DFT results

| Compound | Symmetry | Method | Result |
|---|---|---|---|
| ScZr3F15 (scandium zirconium fluoride) | R-3c | r2SCAN meta-GGA | vibrational entropy (50 K) 23 J/(mol K); vibrational entropy (100 K) 93 J/(mol K); vibrational entropy (200 K) 264 J/(mol K); vibrational entropy (298 K) 407 J/(mol K); vibrational entropy (600 K) 705 J/(mol K); vibrational entropy (1000 K) 939 J/(mol K) |
| C10H8Cl2MnN2 | Pban | r²SCAN+rVV10 | isochoric heat capacity (50 K) 55 J/(mol K); isochoric heat capacity (100 K) 115 J/(mol K); isochoric heat capacity (200 K) 179 J/(mol K); isochoric heat capacity (298 K) 235 J/(mol K); isochoric heat capacity (600 K) 373 J/(mol K); isochoric heat capacity (1000 K) 460 J/(mol K) |
| Ta2NbCo2Mo4 | C2/m | PBEsol+DMFT | electronic heat capacity coefficient γ 32.328 mJ/(mol K²) |
| Am-Cr-Ga compound Am2CrGa6 | Fm-3m | r2SCAN meta-GGA | energy above hull 9 meV/atom; cohesive energy 3.22 eV/atom; states at Fermi level 0.42 per eV per atom; unenhanced Sommerfeld coefficient 9.00 mJ/(mol K²); density 8.99 g/cm³; formation energy with spin-orbit coupling -0.449 eV/atom |
| Mn4InSnC2 (manganese indium tin carbide) | P-6m2 | r2SCAN meta-GGA | energy above hull 95 meV/atom; cohesive energy 4.22 eV/atom; states at Fermi level 0.38 per eV per atom; unenhanced Sommerfeld coefficient 7.20 mJ/(mol K²); density 7.49 g/cm³; formation energy with spin-orbit coupling 0.005 eV/atom |
| Y4Co3Ge8 | Pmm2 | r2SCAN meta-GGA | energy above hull 12 meV/atom; cohesive energy 4.74 eV/atom; states at Fermi level 0.48 per eV per atom; unenhanced Sommerfeld coefficient 16.8 mJ/(mol K²); density 6.75 g/cm³ |
| Y3Ge5 | Fdd2 | r2SCAN meta-GGA | vibrational entropy (50 K) 32.8 J/(mol K); vibrational entropy (100 K) 105.6 J/(mol K); vibrational entropy (200 K) 220.0 J/(mol K); vibrational entropy (298 K) 294.4 J/(mol K); vibrational entropy (600 K) 430.4 J/(mol K); vibrational entropy (1000 K) 532.0 J/(mol K) |
| ordered ScGa1.5Al1.5 | Pmmm | r2SCAN meta-GGA | energy above hull 0.0 meV/atom; cohesive energy 3.92 eV/atom; states at Fermi level 0.32 per eV per atom; unenhanced Sommerfeld coefficient 3.04 mJ/(mol K²); density 4.69 g/cm³ |